Ca2Pd3Al5 intermetallic (Ibam) by r²SCAN → conventional cell volume (Z = 4) 754.0 Å³
Y2HfTi3Rh6 intermetallic (I4mm) by r²SCAN → conventional cell volume 406.8 Å³, number of formula units Z 2, volume per atom 16.95 Å³
yttrium aluminum arsenide (Y5AlAs6) (P-6m2) by PET-MAD-S 1.6+D3(BJ) (machine-learned potential) → conventional cell volume (Z = 1) 345.1 Å³
BaSrMg2Ag2 intermetallic (Fmm2) by r²SCAN → conventional cell volume 721.5 Å³, number of formula units Z 4
Lu3CuO6 (P-1) by SevenNet-l3i5 (machine-learned potential) → conventional cell volume 123.6 Å³, number of atoms in the cell 10
BaIrPtGa2 intermetallic (P4/nmm) by GGA-PBEsol → conventional cell volume 199.9 Å³, number of atoms in the cell 10
actinium nickel gallium germanide (AcNiGaGe2) (I4mm) by r²SCAN → conventional cell volume (10 atoms) 196.8 Å³
praseodymium cobalt silicide (PrCo9Si2) (I4_1/amd) by r²SCAN → conventional cell volume 602.9 Å³, number of atoms in the cell 48, volume per atom 12.56 Å³
BaGeOsO6 (P312) by r²SCAN → conventional cell volume (Z = 1) 129.8 Å³, volume per atom 14.43 Å³
Sn2CO2 (I-4m2) by r²SCAN+rVV10 → conventional cell volume (10 atoms) 141.8 Å³
scandium zinc indium oxide (ScZn3InO6) (R3m) by r²SCAN → conventional cell volume (hexagonal axes) 409.0 Å³, number of formula units Z 3
LuCoC2 (Amm2) by r²SCAN+rVV10 → conventional cell volume 89.36 Å³, number of atoms in the cell 8